First-principles data

Formula & Symmetry & Case & Method & Remark & Formation energy with the Fermi level at midgap [eV] \\
\hline
MgGa$_2$GeN$_4$ & I$\bar{4}$2m & substitutional lithium impurity at the magnesium site, optimal growth conditions for forming the defect & r2SCAN with HSE06 band edges & further charges may be stable & 1.77 \\
antifluorite potassium hexachloroplatinate(IV) & Fm$\bar{3}$m & potassium self-interstitial, reservoirs: phases into which the host would decompose & r2SCAN+rVV10 with HSE06 band edges & further charges may be stable & 1.36 \\
LiMg$_4$Os$_2$H$_{13}$ & P6$_3$/mmc & hydrogen vacancy, 2b position, fractional coordinates 0, 0, 0.25, equilibrated with the material's decomposition products & r2SCAN with HSE06 band edges & further charges may be stable & -0.05 \\
Ba2CaBi2 & Cmc21 & K on Ba's site, site 4a at 0 0.04 0, in the growth that favours it most & r2SCAN+rVV10 with HSE06 band edges & - & 0.69 \\
Sb$_4$(P$_2$Se$_6$)$_3$ & P2$_1$/c & substitutional arsenic impurity at the selenium site, Wyckoff position 4e (0.16, 0.65, 0.11), at the chemical potential limit most favorable to the defect & r2SCAN+rVV10 with HSE06 band edges & - & 0.57 \\
Rb3Pr3P4S16 & P-1 & Ba on Rb's site, site 2i at 0.23 0.42 0.65, in the growth that favours it most & r2SCAN+rVV10 with HSE06 band edges & further charges may be stable & 0.54 \\
icosahedral boron arsenide (B$_6$As) & - & substitutional carbon impurity at the arsenic site, optimal growth conditions for forming the defect & r2SCAN with HSE06 band edges & - & 1.05 \\
C$_7$H$_{14}$N$_2$O$_4$ & P$\bar{1}$ & substitutional fluorine impurity at the oxygen site, Wyckoff 2i, x = 0.37, y = 0.53, z = 0.31, at equilibrium with the decomposition phases & r2SCAN+rVV10 with HSE06 band edges & - & 1.02 \\
β-silicon nitride & - & oxygen in an interstitial position, optimal growth conditions for forming the defect & r2SCAN with HSE06 band edges & - & 4.80 \\
AgCoO2 & P63/mmc & interstitial O, in the growth that favours it most & r2SCAN with HSE06 band edges & further charges may be stable & 3.49 \\
SrLuCuS$_3$ & Cmcm & substitutional zirconium impurity at the lutetium site, optimal growth conditions for forming the defect & r2SCAN with HSE06 band edges & further charges may be stable & -0.08 \\
CdInPS & R3m & substitutional lithium impurity at the cadmium site, optimal growth conditions for forming the defect & r2SCAN+rVV10 with HSE06 band edges & further charges may be stable & 0.73 \\
zinc antimonite (ZnSb$_2$O$_4$) & P4$_2$/mbc & substitutional tin impurity at the antimony site, optimal growth conditions for forming the defect & r2SCAN with HSE06 band edges & - & 1.34 \\
AgCd$_2$GaS$_4$ & I$\bar{4}$2m & antisite silver on the cadmium sublattice, optimal growth conditions for forming the defect & r2SCAN with HSE06 band edges & - & 0.34 \\
Ba2TmNbO6 & Fm-3m & N on O's site, in the growth that favours it most & r2SCAN with HSE06 band edges & further charges may be stable & 1.58 \\
AgMgGaF$_6$ & P$\bar{3}$1c & substitutional praseodymium impurity at the silver site, optimal growth conditions for forming the defect & r2SCAN with HSE06 band edges & further charges may be stable & 3.47 \\